According to r2SCAN, BaSrLaBiO$_{6}$ (space group No. 2) has a field gradient Vzz (Ba) of -6.70 ×10²¹ V/m², a field gradient's asymmetry (Ba) of 0.56, a quadrupole coupling size (Ba) of 38.2 MHz, a highest NQR line (Ba) of 20.1 MHz, a field gradient Vzz (Sr) of -6.36 ×10²¹ V/m² and a field gradient's asymmetry (Sr) of 0.10.

At the PBEsol level, Sn$_{2}$Cd$_{4}$SeTe$_{5}$ (space group No. 156) shows a bulk modulus of 55 GPa.

According to HSE06, Na$_{3}$PaO$_{4}$ (space group No. 65) has a theoretical band gap of 4.99 eV.

According to HSE06, a configurationally random alloy of Al$_{0.75}$B$_{0.25}$N (space group No. 186) has a theoretical band gap with spin-orbit coupling of 4.90 eV.

At the r²SCAN+rVV10 level, Rb$_{3}$NaU$_{2}$Te$_{6}$ (space group No. 12) shows a site moments (U) of 2.24 μB.

According to r2SCAN, Pu$_{2}$N$_{2}$F (space group No. 12) has a nearest neighbours (Pu–N) of 2.24 Å and a nearest neighbours (Pu–F) of 2.66 Å.

According to r2SCAN, the (21-30) surface of CeRu3B2 (space group P6/mmm) (remark: perhaps lowered by a distortion) has a surface energy of 2.25 J/m2.

According to r²SCAN+U, Ba3NiRu2O9 (space group P-3m1) has a quadrupole coupling size (Ru) of 8.48 MHz and a highest NQR line (Ru) of 2.54 MHz.